RhPdZnGa (space group P4mm) | r2SCAN | cell volume V (4 atoms): 55.00 Å³ | volume per atom: 13.75 Å³
La₂OsPtAl₂ (space group Pmc2₁, No. 26) | r2SCAN | cell volume V: 256.2 Å³ | number of atoms in the cell: 12 | volume per atom: 21.35 Å³